Task: estimate the r2SCAN meta-GGA result for MoCo3Al2 (space group #123).
Answer: shear modulus 124 GPa, E 300 GPa, negative ratio of transverse to axial strain 0.21, theoretical density 7.50 g/cm3, incompressibility K 170 GPa and universal anisotropic index 0.64

Q: What does HSE06 hybrid DFT give for a Fe-on-Si substitution (Fe_Si) in amorphous Zr0.1667Si0.1667O0.6667 (remark: this method failed its lab check; a learned potential made the glass; the carrier often lies away from the defect; often metastable)?
A: The std. dev. of the -2/-3 charge transition level (above VBM, over sites) is 0.20 eV.

Task: estimate the vdW-DF2 result for SiGe2C (space group P3m1).
Answer: calculated band-gap energy 0.00 eV

Q: What does r2SCAN meta-GGA give for KGaAs2O7 (space group #2)?
A: The hole effective mass at 2° from the normal to the ab plane is 5.0 m_e, the mh* (11° from b) is 8.0 m_e and the effective mass of holes at 18° to the bc-plane normal is 14 m_e.

Q: What does r2SCAN meta-GGA give for LaSc2MgAu4 (space group #166)?
A: The partial DOS of La 5d states at EF per eV and La atom is 0.84, the partial DOS of La 4f states at EF per eV and La atom is 0.096, the partial DOS of Sc 3d states at EF per eV and Sc atom is 0.83 and the partial DOS of Au 5d states at EF per eV and Au atom is 0.066.

Task: estimate the r2SCAN meta-GGA result for Cu2IrO6 (space group #58).
Answer: ε″ (interband, 3 eV) 4.7 and ε″ (interband, 5 eV) 2.3

Q: What does r²SCAN+rVV10 with HSE06 band edges give for Cmc21 SrBi2Ta2O9(100) on P-3m1 BaMg2As2(0001)?
A: The VBO (SrBi2Ta2O9 relative to BaMg2As2) is -2.41 eV and the CBO (SrBi2Ta2O9 relative to BaMg2As2) is -0.25 eV.

Task: estimate the r2SCAN meta-GGA result for PbMg(SO4)2 (space group C2/m).
Answer: principal EFG component Vzz at the S site -0.79 ×10²¹ V/m², asymmetry parameter η of the S EFG tensor 0.79, S quadrupolar coupling constant CQ (absolute value) 1.32 MHz and highest S NQR frequency 0.724 MHz

Task: estimate the r2SCAN meta-GGA result for BaTiN2 (space group #129).
Answer: formation enthalpy -1.52 eV/atom

Q: What does HSE06 hybrid DFT give for Rb2Pa(IO3)6 (space group #148)?
A: The max. abs. magnetic moment per Pa atom (within atomic spheres) is 0.81 μ_B.

Q: What does r2SCAN meta-GGA give for hcp Fe (space group P63/mmc)?
A: The ε″ (interband, 3 eV) is 17 and the ε″ (interband, 5 eV) is 6.1.

Task: estimate the HSE06 hybrid DFT result for CoFeSbO6 (space group #163).
Answer: calculated direct band gap 1.94 eV and calculated band gap with SOC 1.94 eV

Task: estimate the HSE06 + spin-orbit coupling result for inverse perovskite Sc3InC.
Answer: Seebeck coefficient α at 300 K without doping -33 μV/K, Seebeck coefficient α at 600 K without doping -28 μV/K and Seebeck coefficient α at 900 K without doping -13 μV/K

Q: What does optB88-vdW give for a Mn-on-Ta substitution (Mn_Ta) in TaS2 (space group #166) (substitution level 1/8)?
A: The average DOS within approximately ±0.4 eV of the Fermi level is 0.494 states/eV per atom, the DOS spin polarization near EF is 2.79 % and the maximum local spin moment is 3.300 μ_B.

Q: What does r2SCAN meta-GGA give for Ba2Ni3P3 (space group #71)?
A: The formation enthalpy is -0.78 eV/atom.

Q: What does HSE06 hybrid DFT give for rock-salt SnS?
A: The calculated band gap with SOC is 0.14 eV.
In the lab, SnS (orthorhombic, Pnma) shows a band gap of 1.08 eV.

Q: What does r2SCAN meta-GGA give for MgGaSi (space group #62)?
A: The wavelength at the reflectance minimum is 580 nm and the dip reflectance is 60 %.

Task: estimate the r2SCAN meta-GGA result for HfTa5Ru6 (space group #65).
Answer: ε″ (interband, 3 eV) 26 and ε″ (interband, 5 eV) 15

Q: What does r²SCAN+rVV10 give for the (11-20) face of WC-type ZrS (space group #187)?
A: The γ_surf is 2.09 J/m2.

Q: What does r2SCAN meta-GGA give for Y3Al11 (space group #71)?
A: The mean atoms-in-molecules (AIM) charge on Y is 1.50 e and the mean atoms-in-molecules (AIM) charge on Al is -0.41 e.

Task: estimate the r²SCAN+rVV10 result for Rb2Cu2ThTe4 (space group #12).
Answer: Th 5f-band center vs. VBM (occupied states) -1.64 eV, tellurium 5s occupation number per atom 1.7, Te 5s-band center vs. VBM (occupied states) -11.04 eV, tellurium 5p occupation number per atom 4.8 and Te 5p-band center vs. VBM (occupied states) -2.69 eV

Q: What does HSE06 hybrid DFT give for Bi2SiO5 (space group #36) (+1.2% shear deformation between [001] and [010])?
A: The calculated minimum vertical band gap is 4.020 eV.

Q: What does r2SCAN meta-GGA give for (NH4)3RbSn4Cl12 (space group #1)?
A: The shear modulus is 3 GPa and the E is 8 GPa.

Task: estimate the r2SCAN meta-GGA result for TiMnB4 (space group #191).
Answer: unscreened Drude plasma energy 2.93 eV, minimum unscreened ħω_p over polarizations 2.35 eV, lowest plasmon energy 23.88 eV, αs (opaque sample) 44 %, luminous transmittance T_lum for a 10 nm thin film 23 % and width of the hyperbolic frequency range 0.00 eV